Calculated properties

Within r²SCAN, TaW₃N (space group P4/nmm) is found to have a total magnetic moment per formula unit of 0.00 μB.
Fe₄GaAlSn₂ (space group Pmmm) was studied in GGA-PBEsol (remark: another spin order may be lower), where its magnetic moment equals 0.63 μB/formula unit.
AgPbBr3 (space group R3c) was studied in r2SCAN+rVV10, where its magnetic moment per formula unit equals 0.00 μB.
Rb₄Mn₃Cl₄F₈ (space group I4/mmm) was studied in r2SCAN+rVV10 (remark: the magnetic order is undecided), where its magnetic moment equals 3.00 μB per formula unit.
Within HSE, LaCuW₂O₈ (space group P-1) is found to have a magnetic moment of 0.00 μB per formula unit.
Sc₂HfSe₆ (space group P-31m) was studied in r2SCAN+rVV10, where its magnetic moment equals 0.00 μB per formula unit.
Sc₂IrCo (space group Fm-3m) was studied in PBEsol+SOC, where its net magnetic moment equals 0.25 μB/formula unit.
Within r²SCAN, Fe₈Rh₇Ag (space group Pm-3m) is found to have a total spin moment of 33.56 μB/formula unit.
Within r2SCAN+rVV10, CeGdH₂Cl₄ (space group P-6m2) is found to have a magnetic moment per formula unit of 0.00 μB.
Within optB88-vdW, HfTi₂VO₈ (space group P-4m2) (remark: another spin order may be lower) is found to have a total magnetic moment per formula unit of 0.97 μ_B.
Within GGA-PBE, YIr₄B₄ (space group P4₂/n) is found to have a magnetic moment of 0.00 μB/formula unit.
GaNpSn₂Br₈ (space group P2/m) was studied in r2SCAN+rVV10, where its magnetic moment equals 0.00 μB per formula unit.
LuHSe (space group P6₃/mmc) was studied in r²SCAN, where its total magnetic moment equals 0.00 μB per formula unit.
Within r2SCAN+SOC, Ni₅Sn (space group Cmmm) is found to have a total magnetic moment of 1.90 μB/formula unit.
La₂EuO₃I₃ (space group Pmmn) was studied in r²SCAN (remark: the magnetic order is undecided), where its net magnetic moment equals 6.00 μB per formula unit.
Within GGA-PBE, NaSrBi (space group P-62m) is found to have a net moment of 0.00 μB/formula unit.
Within r²SCAN, Ca₂NiC₂ (space group C2/c) is found to have a magnetic moment per formula unit of 0.00 μB.
Within r2SCAN+rVV10, ferroelectric KH₂PO₄ is found to have a net magnetic moment of 0.00 μB per formula unit.
Within r2SCAN+rVV10, Ca2PbF6 (space group Pnma) is found to have a magnetic moment of 0.00 μB per formula unit.
Within r²SCAN, Cu₂SnO₄ (space group Fd-3m) (remark: another spin order may be lower) is found to have a magnetic moment of 2.00 μB/formula unit.
Within GGA-PBE, NaSmS₂ (space group R-3m) (remark: other calculations of this phase find no net moment) is found to have a total magnetic moment per formula unit of 5.0 μB.
Within r²SCAN, ZnAl2As2Te (space group Cc) is found to have a magnetic moment of 0.00 μB per formula unit.
Within GGA-PBE, B2 MnRh (remark: other calculations of this phase find no net moment) is found to have a total magnetic moment per formula unit of 4.09 μB.
KAgTeS3 (space group P21/c) was studied in r2SCAN+rVV10, where its net magnetic moment equals 0.00 μB/formula unit.